First-principles data

We ran r²SCAN+U on Ca2TaVO6 (P-1) and found that its Néel transition temperature is 44 K, its magnetic ordering temperature in the mean-field approximation is 61 K, its θCW is -70 K, its bandwidth of spin-wave excitations is 18 meV, its largest spin-wave velocity is 9.6 km/s and its slowest magnon speed is 4.2 km/s. We ran r2SCAN on Ca4MgRu (C2/c) and found that its Néel transition temperature is 174 K, its magnetic ordering temperature in the mean-field approximation is 493 K, its θCW is 439 K, its bandwidth of spin-wave excitations is 601 meV and its largest spin-wave velocity is 40 km/s. We ran r²SCAN+U on NaNiAsO4 (R-3) and found that its Néel transition temperature is 13 K, its magnetic ordering temperature in the mean-field approximation is 28 K, its θCW is -7.1 K, its bandwidth of spin-wave excitations is 9.1 meV and its largest spin-wave velocity is 3.5 km/s. When VAl (Cmmm) is calculated with r2SCAN (remark: The state that began with all its spins parallel has lost its moments, and lies 58 meV per spin above this order in r2SCAN, which is far less than parallel spins do in the model. So its spins don't follow the model, and none of these values can be relied on), the Néel transition temperature is 1250 K, the magnetic ordering temperature in the mean-field approximation is 1770 K, the θCW is -1700 K, the bandwidth of spin-wave excitations is 640 meV and the largest spin-wave velocity is 200 km/s. We ran r²SCAN+U on YNiF5 (C2/c) and found that its Néel transition temperature is 4.5 K, its magnetic ordering temperature in the mean-field approximation is 31 K, its θCW is -33 K, its bandwidth of spin-wave excitations is 8.3 meV, its largest spin-wave velocity is 4.7 km/s and its slowest magnon speed is 0.08 km/s. We ran r²SCAN+U on CdNiSnO4 (Imma) and found that its Néel transition temperature is 15 K, its magnetic ordering temperature in the mean-field approximation is 23 K, its θCW is -11 K, its bandwidth of spin-wave excitations is 11 meV, its largest spin-wave velocity is 3.0 km/s and its slowest magnon speed is 1.5 km/s. When Mg14MnVO16 (Pmmm) is calculated with r2SCAN, the Néel transition temperature is 96 K, the magnetic ordering temperature in the mean-field approximation is 244 K, the θCW is -222 K, the bandwidth of spin-wave excitations is 47 meV and the largest spin-wave velocity is 16 km/s. When Mg14MnTiO16 (Pmmm) is calculated with r2SCAN, the Néel transition temperature is 116 K, the magnetic ordering temperature in the mean-field approximation is 273 K, the θCW is -227 K, the bandwidth of spin-wave excitations is 81 meV and the largest spin-wave velocity is 18 km/s. We ran r2SCAN on V3Ga (Fm-3m) (remark: With all its spins parallel, the crystal lies 233 meV per spin above this order in r2SCAN, which is far less than in the model. So its spins don't follow the model, and none of these values can be relied on; may be wrong, to judge by measurements) and found that its Néel transition temperature is 2350 K, its magnetic ordering temperature in the mean-field approximation is 2880 K, its θCW is -1300 K, its bandwidth of spin-wave excitations is 1160 meV and its largest spin-wave velocity is 270 km/s. We ran r2SCAN on Sc4ZrPd (P4/mmm) and found that its Néel transition temperature is 223 K, its magnetic ordering temperature in the mean-field approximation is 327 K, its θCW is 232 K and its bandwidth of spin-wave excitations is 333 meV. We ran r²SCAN+U on Fr3Ni2F7 (I4/mmm) and found that its Néel transition temperature is 77 K, its magnetic ordering temperature in the mean-field approximation is 144 K, its θCW is -150 K, its bandwidth of spin-wave excitations is 37 meV and its largest spin-wave velocity is 16 km/s. When Mg14NiMnO16 (Pmmm) is calculated with r2SCAN, the Néel transition temperature is 166 K, the magnetic ordering temperature in the mean-field approximation is 394 K, the θCW is -275 K, the bandwidth of spin-wave excitations is 127 meV and the largest spin-wave velocity is 22 km/s.